DFT results

We ran HSE06 hybrid DFT on half-Heusler ScNiBi in F-43m and found that its theoretical band gap is 0.26 eV. We ran r²SCAN+rVV10 on Ba5OSe4 in I4 and found that its theoretical band gap is 2.39 eV.